First-principles data

At the MACE-MPA-0 (machine-learned potential) level, Mg4ZnSSe4 (R3m) shows a conventional cell volume (hexagonal axes) of 771.2 Å³ and a number of formula units Z of 3. According to r²SCAN+U, BaLaCrO4 (I4mm) has a conventional cell volume (Z = 2) of 197.7 Å³ and a volume per atom of 14.12 Å³. At the r2SCAN level, antiferrodistortive strontium titanium trioxide shows a conventional cell volume (20 atoms) of 239.7 Å³. At the r2SCAN level, tristrontium tellurate (P-1) shows a conventional cell volume (80 atoms) of 1157 Å³. At the r²SCAN+rVV10 level, BaSc2Sb2 (I4/mmm) shows a conventional cell volume of 309.8 Å³ and a number of formula units Z of 2. According to r²SCAN+rVV10, UNbO5F (P-1) has a conventional cell volume (Z = 4) of 462.7 Å³ and a volume per atom of 14.46 Å³. At the PBE level, SnGe2Se2Te (P3m1) shows a conventional cell volume (Z = 1) of 159.5 Å³. According to r²SCAN+U, MnFeO3 (C2/c) has a conventional cell volume of 221.8 Å³, a number of formula units Z of 4 and a volume per atom of 11.09 Å³. According to r2SCAN, PrCu2Ge2 (I4/mmm) has a conventional cell volume of 176.6 Å³ and a number of atoms in the cell of 10. According to PET-OMat-S (machine-learned potential), simple cubic Bi (Pm-3m) has a conventional cell volume (1 atom) of 35.29 Å³. At the r2SCAN level, NaLaPdO3 (C2/m) shows a conventional cell volume of 339.8 Å³ and a number of atoms in the cell of 24. According to r2SCAN, Zr3Al5 (I4/mmm) has a conventional cell volume of 291.7 Å³ and a number of atoms in the cell of 16. According to r2SCAN, LaSc2O4 (Cmcm) has a conventional cell volume of 356.4 Å³, a number of atoms in the cell of 28 and a volume per atom of 12.73 Å³. At the PBEsol level, Li2Ba2AsBi (Pmma) shows a conventional cell volume (12 atoms) of 351.9 Å³. According to r2SCAN, MgV2O5 (Cmcm) has a conventional cell volume of 403.6 Å³, a number of atoms in the cell of 32 and a volume per atom of 12.61 Å³. According to HSE06, lutetium oxide fluoride (P4/nmm) has a conventional cell volume of 79.98 Å³ and a number of atoms in the cell of 6. According to PBEsol, BaSrCa2O2S2 (P3m1) has a conventional cell volume (8 atoms) of 190.9 Å³ and a volume per atom of 23.87 Å³. According to r²SCAN+rVV10, La4ZrAs5 (I4) has a conventional cell volume (20 atoms) of 544.0 Å³. According to PBEsol, CoNi2Pt3Al6 (Pm) has a conventional cell volume of 156.0 Å³ and a number of atoms in the cell of 12. According to PBEsol, VNiSi4 (R-3m) has a conventional cell volume (hexagonal axes) of 248.7 Å³ and a number of atoms in the cell of 18. According to r2SCAN, K3NBr6 (C2/m) has a conventional cell volume of 1389 Å³, a number of formula units Z of 4 and a volume per atom of 34.73 Å³. According to r2SCAN, Hf8N5 (P-4m2) has a conventional cell volume (Z = 1) of 185.2 Å³. According to MS2, Si2GeC (P-4m2) has a conventional cell volume (4 atoms) of 59.66 Å³ and a volume per atom of 14.92 Å³. According to HSE06, CsLaZnTe3 (Cmcm) has a conventional cell volume of 962.4 Å³ and a number of atoms in the cell of 24.